Computed values

1. V4O7F5 (space group P1), for T = 300 K: r²SCAN+U cubic anharmonicity of the forces at classical thermal amplitudes as a percentage of the harmonic term 15, percentage of the inverse lifetime of heat-carrying phonons due to four-phonon collisions 11, percentage contribution of tunneling to thermal conductivity 17
2. glassy Ge-Te-Se (29 at.% Te and 27 at.% Se, balance Ge): r²SCAN+rVV10 (remark: a learned potential made the glass) ρ 5.117 g cm⁻³, modulus of elasticity 26.405 GPa, mean coordination number 2.883, mean nearest-neighbour bond distance 2.597 Å, per-atom formation energy -0.043 eV atom⁻¹